First-principles data

Calculations on Au4K5O8F [Pmmm] with r2SCAN yield a ρ of 6.63 g/cm^3, a signed distance to the hull of all other phases (positive above) of 14 meV per atom and an E_coh per atom of 3.43 eV atom⁻¹.
With r2SCAN, we obtain for Y2LiNaO4 [Pmma] a ρ of 4.30 g/cm^3 and an E_coh per atom of 5.87 eV atom⁻¹.
With r2SCAN, we obtain for Cs2AgMnF6 [I4/mmm] a ρ of 5.17 g/cm^3, a signed distance to the hull of all other phases (positive above) of 51 meV per atom and an E_coh per atom of 3.94 eV atom⁻¹.
With r2SCAN, we obtain for Fe2As [P4/nmm] a ρ of 7.39 g/cm^3, an E_coh per atom of 4.10 eV atom⁻¹ and a DOS(EF) of 0.43 per eV per atom.